{"compound": "CuPd2Ta", "space_group": "I4/mmm", "method": "r2SCAN", "conventional cell volume [Å³]": 116.1, "number of formula units Z": 2, "volume per atom [Å³]": 14.51}
{"compound": "Al6Te7Se", "space_group": "Pm", "method": "rev-vdW-DF2", "conventional cell volume [Å³]": 371.1, "number of formula units Z": 1}
{"compound": "Cu2Pt3Ti", "space_group": "Cmmm", "method": "HSE06", "conventional cell volume [Å³]": 167.9, "number of formula units Z": 2}
{"compound": "Si3GeSn2", "space_group": "P3m1", "method": "PET-OMat-S (machine-learned potential)", "conventional cell volume [Å³]": 155.5, "number of atoms in the cell": 6, "volume per atom [Å³]": 25.92}